HSE gives calcium copper gallium silicide (CaCuGa2Si) in Imm2, No. 44 (remark: doubtful: it includes the strain energy of another functional's geometry) a formation enthalpy of -0.37 eV per atom.
r²SCAN predicts that intermetallic W2MnFe3 in R-3m, No. 166 has a DOS at the Fermi level of 0.76 per eV per atom.
r2SCAN+U gives FeB4O7 in P21/m (at 600 K) a wavenumber below which modes carry 50% of the heat in a polycrystal with 100 nm grains of 177 cm-1 and a wavenumber below which modes carry 90% of the heat in a polycrystal with 100 nm grains of 780 cm-1.
r²SCAN predicts that potassium titanium sulfide (KTiS2) in R3m, No. 160 has a saturation magnetic polarisation Js of 0.14 T and a spin polarisation at the Fermi level of 100 %.
HSEsol gives HgAs2 in Pna21 a formation enthalpy of -0.01 eV per atom.
r²SCAN predicts that lanthanum silver carbide (La8Ag2C) in C2/m, No. 12 has a mean Bader effective charge QB of La of 0.62 e, a mean Bader effective charge QB of Ag of -1.47 e and a mean Bader effective charge QB of C of -2.00 e.
r2SCAN shifted to the HSE06 gap gives Ga2 S4 Sb1 in P4/nnc, No. 126 a static refractive index n(0) of 2.62, a high-frequency dielectric constant ε∞ of 6.87, a n at 589 nm of 2.84, a birefringence Δn at long wavelengths of 0.121, a 589 nm birefringence of 0.167 and an Abbe's number of 9.0.
r²SCAN gives Mg2NiCuGa4 in Amm2 a volume-normalised absorption cross-section of a small spherical particle in water over 400–700 nm of 11 μm²/μm³ and a volume-normalised absorption cross-section of a small spherical particle in water over 700–1350 nm of 4.8 μm²/μm³.
PET-OMAD-S (machine-learned potential) gives ordered Sn0.5Ge0.5S2 in I-4, No. 82 a lowest optical-branch frequency at the BZ center (negative for an imaginary mode) of 76.35 cm-1.
PBEsol, with HSE06's band energies gives Rh1 S1 Sb1 in P2_13, No. 198 a m*_DOS,h (HSE06 bands) of 1.46 m0 and a product of the electron mobility and the 3/2 power of the relative DOS effective mass of 150 cm²/Vs.
r²SCAN predicts that intermetallic BaPdAuAl2 in P4/nmm, No. 129 has an elastic constant C11 of 123 GPa, an elastic constant C12 of 44.5 GPa, an elastic constant C13 of 52.6 GPa, an elastic constant C33 of 75.8 GPa, an elastic constant C44 of 26.9 GPa and an elastic constant C66 of 12.0 GPa.
GW (G0W0@HSE06) predicts that ZnNi4O8 in R-3m has a calculated minimum direct energy gap of 1.64 eV, a calculated energy gap including spin-orbit interaction of 1.63 eV, a Z factor at the valence band edge of 0.74 and a Z factor at the conduction band edge of 0.72.
r2SCAN+rVV10 gives C12H19Ga in P-1, No. 2 an elastic constant C45 of -0.5 GPa, an elastic constant C46 of 0.4 GPa and an elastic constant C56 of -1.3 GPa.
r2SCAN+rVV10 predicts that actinium nickel iodide (Ac2Ni2I) in P-6m2, No. 187 has an Im ε_inter at ħω = 0.5 eV of 22, an Im ε_inter at ħω = 0.75 eV of 11, an Im ε_inter at ħω = 1 eV of 12, an Im ε_inter at ħω = 1.25 eV of 26, an Im ε_inter at ħω = 1.5 eV of 25 and an Im ε_inter at ħω = 2 eV of 10.
r²SCAN predicts that intermetallic Ti2Pd2InGa in P-6m2, No. 187 has an In 5p orbital occupancy per atom of 2.5, an EF-referenced center of mass of the occupied In 5p partial DOS of -3.00 eV, a Ga 4s orbital occupancy per atom of 1.2, an EF-referenced center of mass of the occupied Ga 4s partial DOS of -6.95 eV, a Ga 4p orbital occupancy per atom of 2.5 and an EF-referenced center of mass of the occupied Ga 4p partial DOS of -3.08 eV.
r2SCAN+D3(BJ) predicts that SiTe (silicon monotelluride) in Cmc2_1, No. 36 (-1% isotropic strain within the (010) plane) has a lowest optical-branch frequency at the BZ center (negative for an imaginary mode) of 56.88 cm-1.